Computed values

With DFT (r2SCAN), we obtain for VO₂ (vanadium dioxide) in I4/m, #87 a unit cell volume of 285.4 Å³ and a number of formula units Z of 8.
Calculations on AuScS₂ in R3m, #160 with PET-MAD-S 1.6 (machine-learned potential) yield a unit cell volume (hexagonal axes) of 248.3 Å³ and a number of atoms in the cell of 12.